DFT results

r²SCAN run on GdY7O12 (I2_12_12_1, orthorhombic), at 600 kelvin finished: median free path (heat carriers) = 61 nm, median speed (heat carriers) = 3.3 km/s, median lifetime (heat carriers) = 15 ps
r²SCAN run on In2O(PO4) (P-1, triclinic), at 600 kelvin finished: cubic forces at classical thermal displacements percent of harmonic = 19, four phonon percent of heat carrying phonons scattering = 16, tunnelling percent of conductivity = 21
r²SCAN run on Ca2MnZn3Ge4 (P-4m2, tetragonal) finished: electrons per atom (filled shells, Ge 4p) = 3.8, band centre from the Fermi level (filled shells, Ge 4p) = -3.04 eV
r²SCAN run on ZnIn2 (Fm-3m, cubic) finished: plasma frequency = 8.79 eV, rms Fermi velocity = 14.1 ×10⁵ m/s, resistivity times mean free path = 9.26 ×10⁻¹⁶ Ω m²